Calculated properties

When Ni$_2$Ge [P-62m] is calculated with r2SCAN meta-GGA, the unit cell volume (9 atoms) is 105.2 Å³.
When YPdRuO$_5$ [Pbam] is calculated with r2SCAN meta-GGA, the unit cell volume is 379.8 Å³ and the number of formula units Z is 4.
When Au$_2$ZnGeSe$_4$ [Pmn2$_1$] is calculated with r2SCAN meta-GGA, the unit cell volume (Z = 2) is 400.9 Å³ and the volume per atom is 25.05 Å³.
When PbBi2S4 [R-3m] is calculated with vdW-DF-C09, the unit cell volume (hexagonal axes) is 538.9 Å³ and the number of atoms in the cell is 21.